First-principles data

Q: What does PET-OMat-S (machine-learned potential) give for LaTiAlGe2 (space group I-4m2)?
A: The E_f is -0.62 eV/atom.

Q: What does DFT-r2SCAN give for CsLu7Se11 (space group Cmce, No. 64)?
A: The E_f is -2.08 eV/atom.

Task: estimate the DFT-r2SCAN result for BaZn(SeO3)2 (space group P21/c).
Answer: E_f -1.62 eV/atom

Q: What does r²SCAN+U+rVV10 give for KCuAuBr6 (space group P1)?
A: The E_f is -0.63 eV/atom.

Task: estimate the DFT-PBEsol result for HgAs2 (space group Pna2_1, No. 33).
Answer: E_f 0.08 eV/atom

Q: What does DFT-r2SCAN give for ordered Co3Ge0.5Si0.5 (space group P4/mmm, No. 123)?
A: The E_f is -0.13 eV/atom.

Q: What does r²SCAN+rVV10 give for BaSr2As6 (space group Cmmm, No. 65)?
A: The E_f is -0.85 eV/atom.

Task: estimate the PBEsol+D3(BJ) result for CaSnAs2O8 (space group C2/m, No. 12) (remark: doubtful: it includes the strain energy of another functional's geometry).
Answer: E_f -1.75 eV/atom